First-principles data

Within PBEsol, LuThPd2 [Amm2, #38] is found to have a cell volume V of 176.2 Å³, a number of atoms in the cell of 8 and a volume per atom of 22.03 Å³.
Within HSEsol, BaCa7Sn4Se16 [C2/m, #12] is found to have a cell volume V of 1626 Å³ and a number of formula units Z of 2.
Within HSE06+D3, delta-Y2S3 [P21/m] is found to have a cell volume V (Z = 6) of 683.7 Å³.
Within HSE06, NaMg2AlSeS3 [Cm, #8] is found to have a cell volume V (16 atoms) of 376.8 Å³ and a volume per atom of 23.55 Å³.
Within r²SCAN+U, gallium(III) molybdate [R-3c, #167] is found to have a cell volume V (hexagonal axes, Z = 6) of 1732 Å³.
SrCaRu2Ge2 [P4mm, #99] was studied in AM05, where its cell volume V (6 atoms) equals 129.5 Å³.
Within PET-OMAD-S (machine-learned potential), AsTe [Fm-3m, #225] is found to have a cell volume V (8 atoms) of 199.5 Å³.
K2Te2O5 [P21/c] was studied in r2SCAN, where its cell volume V (36 atoms) equals 644.4 Å³.
Rb2Sn2O3 [R-3m, #166] was studied in HSE06, where its cell volume V (hexagonal axes) equals 496.9 Å³ and its number of formula units Z equals 3.
Rb5Li3O4 [P-43m] was studied in MACE-MPA-0 (machine-learned potential), where its cell volume V equals 257.0 Å³ and its number of formula units Z equals 1.
Au2AgCoIn2 [P-4m2, #115] was studied in HSE06 (remark: not the ground state), where its cell volume V equals 128.4 Å³ and its number of atoms in the cell equals 6.
YWO4 [Cmmm, #65] was studied in PBEsol, where its cell volume V (12 atoms) equals 154.5 Å³.
PbLiSeF [P4/nmm, #129] was studied in WC, where its cell volume V (8 atoms) equals 149.9 Å³.
Within PBE+U, CaCrO3 [Pnma] is found to have a cell volume V (20 atoms) of 218.8 Å³ and a volume per atom of 10.94 Å³.
Within r2SCAN, Zintl phase sodium thallide is found to have a cell volume V (16 atoms) of 420.0 Å³.
Within OFR2, SrNi3 [R-3m] is found to have a cell volume V (hexagonal axes, 12 atoms) of 212.6 Å³.
Within r2SCAN, Lu2GeMoO8 [I-4, #82] is found to have a cell volume V of 274.7 Å³ and a number of formula units Z of 2.
Within PBEsol, MgLu2S4 [I-42d, #122] is found to have a cell volume V of 519.0 Å³, a number of atoms in the cell of 28 and a volume per atom of 18.54 Å³.
Within r2SCAN, barium digermanate [Cmce, #64] is found to have a cell volume V (64 atoms) of 786.6 Å³.
Within r2SCAN, Cs34Sr7S24 [P1, #1] is found to have a cell volume V of 2729 Å³ and a number of atoms in the cell of 65.
Within PBEsol, Hf3ZnO [Cmcm, #63] is found to have a cell volume V (20 atoms) of 317.6 Å³.
Within r2SCAN, La2Fe2O3S2 [I4/mmm, #139] is found to have a cell volume V of 292.1 Å³, a number of atoms in the cell of 18 and a volume per atom of 16.23 Å³.
AlIrZn2 [I-4m2, #119] was studied in PBEsol, where its cell volume V (8 atoms) equals 108.9 Å³.
Ag2InGaS4 [I-42m, #121] was studied in LDA, where its cell volume V (16 atoms) equals 348.3 Å³.
Li3Ta4O12 [P1, #1] was studied in r2SCAN, where its cell volume V (19 atoms) equals 213.8 Å³.
γ-trisilicon tetranitride [Fd-3m, #227] was studied in PBE, where its cell volume V equals 472.8 Å³ and its number of formula units Z equals 8.
Within PBE, rock-salt vanadium(III) nitride is found to have a cell volume V (Z = 4) of 69.93 Å³.
Within HSE06, Ba2CaSeO6 [Fm-3m, #225] is found to have a cell volume V (Z = 4) of 549.5 Å³.
InBAs2 [P3m1, #156] was studied in PET-OMat-S (machine-learned potential), where its cell volume V equals 84.07 Å³ and its number of formula units Z equals 1.
Within PET-OMAD-S+D3(BJ) (machine-learned potential), Ba2HfZrO6 [Fm-3m, #225] is found to have a cell volume V of 568.7 Å³ and a number of formula units Z of 4.
Within r2SCAN, Zr3Cd2B4 [R3m] is found to have a cell volume V (hexagonal axes, Z = 3) of 384.2 Å³.
Within r²SCAN+rVV10, Sn2SiS4 [Cm, #8] is found to have a cell volume V (Z = 2) of 341.6 Å³.